1. CoCu4 (#12): PBEsol (remark: another spin order may be lower) total magnetic moment 1.41 μB per formula unit
2. CsCl-type ScPt: PBEsol net moment per formula unit 0.00 μB
3. TiAg8 (I4/mmm): vdW-DF-cx (remark: another spin order may be lower) net magnetic moment 1.36 μB per formula unit
4. Y2Fe14B (#136): r²SCAN+D3 net magnetic moment 32.91 μB/formula unit
5. Ag2PbF6 (#2): r²SCAN+rVV10 total spin moment 0.00 μB per formula unit
6. La17PaZn18Si18 (#189): r²SCAN total magnetization per formula unit 0.00 μ_B
7. CdSiP2 (#122): r²SCAN+rVV10 net moment 0.00 μB/formula unit
8. ScIn3Ga6O12N2 (#156): r²SCAN net moment per formula unit 0.00 μB
9. Ba3ZrRuSnO9 (#38): PBE (remark: another spin order may be lower) total spin moment 2.03 μB per formula unit
10. CsMnAs (#129): r²SCAN+rVV10 total magnetic moment 0.00 μB per formula unit
11. BaH2 (#225): HSEsol magnetic moment 0.00 μB per formula unit
12. pyrite-type MnTe2 (#205): r²SCAN0 (remark: in its own antiferromagnetic order) net moment 0.00 μB/formula unit
13. BaSrMn2F12 (#166): PBEsol (remark: another spin order may be lower) magnetic moment per formula unit 6.00 μB
14. MnCd3Te4 (#215): PBEsol (remark: not the ground state) total magnetic moment per formula unit 5.00 μB
15. Nb5Ge3 (#140): HSE06+D3 magnetic moment 0.00 μB per formula unit
16. 1T-CrTe2 (P-3m1): rev-vdW-DF2 total magnetic moment 2.41 μB/formula unit